Computed values

r2SCAN+rVV10 with HSE06 band edges run on film of fcc Ag(111) on tetragonal SrWO4(101), fit 3 (remark: this method failed a lab check: a barrier's change between two metals on one substrate) finished: electron injection barrier = 2.49 eV, hole injection barrier = 3.46 eV
r2SCAN with HSE06 band edges run on VPd2 contact to β-Ga2O3(100) (remark: this method failed its lab check) finished: electron injection barrier = 0.50 eV, hole injection barrier = 3.68 eV
r2SCAN with HSE06 band edges run on Sm contact to CdSe(000-1) (remark: this method failed a lab check: a barrier's change between two contacts on one III–V crystal; this method failed a lab check: a barrier's change between two nitrides or other such compounds on Si or Ge; 4f levels left out) finished: electron injection barrier = -0.593 eV, hole injection barrier = 2.01 eV
r2SCAN with hybrid band edges run on film of a-Ti0.9Hf0.1O1.22N0.52 on GaN (remark: a learned potential made the glass; this method failed a lab check: barrier for electrons) finished: ΔEc (Ti0.9Hf0.1O1.22N0.52 relative to GaN) = 0.082 eV